Simulation summary

Compound  Symmetry  Functional  ξ0 (clean limit) [nm]  r2SCAN London penetration depth λL in the clean limit [nm]  r2SCAN product λ⟨ω²⟩ of EPC constant and mean square phonon frequency [meV²]  Logarithmic average phonon frequency ω_log in r2SCAN [meV]
Rh4Pd2In2C  P4/mmm  DFT (r2SCAN)  976  66  156  12.7